K3VO3 [C2/m] by r2SCAN+U → elastic shear modulus 20 GPa, elastic modulus 51 GPa
AgAlSn [F-43m, #216], on the lattice of PtAlSn by r²SCAN (remark: without LO-TO splitting) → top zone-centre optical mode 221 1/cm
Ba3MgRhO6 [R-3c, #167] by r²SCAN → minimum Rh–O interatomic distance 2.03 Å, minimum Mg–O interatomic distance 2.18 Å, minimum Ba–O interatomic distance 2.64 Å
Pb2Cu(OH)4Cl2 [P4mm] by r2SCAN+rVV10 → cV(298 K) 0.367 J/g·K
CdCl2-type cadmium dibromide, at 300 K by r2SCAN+rVV10 → upper cut-off frequency enclosing 50% of the integrated spectral thermal conductivity κ(ω) 33 1/cm, upper cut-off frequency enclosing 90% of the integrated spectral thermal conductivity κ(ω) 85 1/cm
NH4Fe(HCO2)Cl2 [C2/c] by r2SCAN+U+rVV10 → average spin moment per Fe atom including induced moments 4 μB
AgVF6 [P4_2/mcm, #132] by r2SCAN + spin-orbit coupling (remark: The undoped crystal's own electrons and holes change the coefficient by 10 μV/K or more up to 10¹⁹ per cm³ at 900 K, and the second set's often at heavier doping and lower temperature too. Those values hang on the gap, and on giving electrons and holes the same relaxation time. r2SCAN usually makes a gap too narrow. HSE06 gives these bands a gap of 2.40 eV; The holes are so heavy that they may hop rather than move in bands, which the calculation assumes) → intrinsic carrier conc. (T = 600 K) 2.5e+16 cm⁻³, intrinsic carrier conc. (T = 900 K) 2.6e+18 cm⁻³
ytterbium oxide bromide [P4/nmm, #129], 2D form, 3 layers by HSE06+D3(BJ) → cleaving energy 0.53 J/m²
BeTa2SiO8 [I-4m2, #119] by HSE06 → calculated electronic band gap 4.72 eV
Ba4Pt2I [R-3m, #166] by r2SCAN+rVV10 → g(EF) 0.45 per eV per atom
Ca2FeIr3Ge4 [P-4m2, #115] by r²SCAN → average atomic basin volume of calcium from Bader analysis 13.1 Å^3, average atomic basin volume of iron from Bader analysis 13.8 Å^3, average atomic basin volume of iridium from Bader analysis 24.3 Å^3, average atomic basin volume of germanium from Bader analysis 16.4 Å^3
KPBr4 [P21/c] by r2SCAN+rVV10 → average partial charge on potassium by Bader partitioning 0.86 e, average partial charge on phosphorus by Bader partitioning 0.89 e, average partial charge on bromine by Bader partitioning -0.44 e
TlCaTeI [R3m] by HSE06 → calculated electronic band gap 2.64 eV
Na4CuMo3O12 [P-1] by r2SCAN+U → ΘCW -24 K
C10H20CaN2O8S2 [P-1] by r2SCAN+rVV10 → ΔEf -0.66 eV atom⁻¹
wurtz-stannite AgCd2GaSe4 [Pmn2_1, #31] by r2SCAN+rVV10 → ΔEf -0.62 eV atom⁻¹